Simulation summary

MgCdTeSe (Cm), 4 + 4 superlattice | r²SCAN | crystallographic density Dx: 5.784 g cm⁻³ | average distance from each atom to its closest neighbor: 2.802 Å | lattice parameter a: 13.64 Å | lattice parameter b: 4.115 Å | unit-cell parameter c: 14.28 Å | lattice parameter β (conventional cell): 100.2 deg
NbV3Cr2Co2 (I4mm) | r²SCAN (remark: doubtful) | volume per atom: 12.9 Å³/atom
C17H8Br2O3 (C2/c) | r2SCAN+rVV10 | mean Bader charge on carbon atoms: 0.16 e | mean Bader charge on hydrogen atoms: 0.11 e | mean Bader charge on oxygen atoms: -1.15 e | mean Bader charge on bromine atoms: -0.09 e
In5AlO4 (R-3m) | r²SCAN | ΔEf: -1.56 eV atom⁻¹